When Cr2Te3 [P-31c] is calculated with r2SCAN+DMFT at 600 K with a fixed double counting (remark: sensitive to the assumed scattering), the paramagnetic PF (DMFT, 600 K) is 0.4 μW/(cm K²).